DFT results

1. Mo4Se6TeS (space group P1): HISS (remark: doubtful: it includes the strain energy of another functional's geometry) enthalpy of mixing ΔH_mix from the P-1 end members Mo2Se3Te and Mo2Se3S -1.382 meV atom⁻¹